DFT results

Within PET-OMat-S (machine-learned potential), HgCd₃S₂Se₂ in R3m, rhombohedral (under +1.12% shear between [0001] and [11-20]) is found to have a lowest optical phonon at the zone centre (negative if imaginary) of 23.05 cm⁻¹.
ordered Mg₀.₄Cd₀.₆Se in R-3m, rhombohedral was studied in HSE06, where its lowest optical phonon at the zone centre (negative if imaginary) equals 38.81 cm⁻¹.
CdK₂Rb₂Sb₂ in R-3m, rhombohedral was studied in PET-OMat-S (machine-learned potential), where its lowest optical phonon at the zone centre (negative if imaginary) equals 27.60 cm⁻¹, its mean lattice thermal conductivity at 300 K equals 0.417 W/(m K), its lattice thermal conductivity across the c axis at 300 K equals 0.459 W/(m K), its lattice thermal conductivity along the c axis at 300 K equals 0.335 W/(m K) and its mean lattice thermal conductivity at 300 K with a single isotope of each element equals 0.418 W/(m K).
Within HSE06, InSr₃O in Pm-3m, cubic (-1% equibiaxial strain in (001)) is found to have a lowest optical phonon at the zone centre (negative if imaginary) of 81.15 cm⁻¹.
AsOF in Pna2₁, orthorhombic was studied in HSE06+D3(BJ), where its lowest optical phonon at the zone centre (negative if imaginary) equals 49.97 cm⁻¹.
HfNa₂TeO₆ in R-3, rhombohedral was studied in PBEsol, where its lowest optical phonon at the zone centre (negative if imaginary) equals 79.88 cm⁻¹.
FeZr₂ in Cmcm, orthorhombic was studied in MACE-MPA-0 (machine-learned potential), where its lowest optical phonon at the zone centre (negative if imaginary) equals 65.68 cm⁻¹.
Li5AuCu4 in Cmmm was studied in PET-OMat-S (machine-learned potential), where its lowest optical phonon at the zone centre (negative if imaginary) equals 54.23 cm⁻¹.